DFT results

Q: What does RPBE give for N$_2$ScY in P4/mmm?
A: The cell volume V is 54.07 Å³ and the number of formula units Z is 1.

Q: What does r2SCAN+U give for SrNi4O8 in R-3m?
A: The cell volume V (hexagonal axes, 39 atoms) is 498.4 Å³.

Task: estimate the r2SCAN result for Sc4ZrRh5 in P4/mmm.
Answer: cell volume V 168.1 Å³ and number of formula units Z 1

Task: estimate the r2SCAN result for La2Pb2SO3Cl2 in Pm.
Answer: cell volume V 241.2 Å³ and number of atoms in the cell 10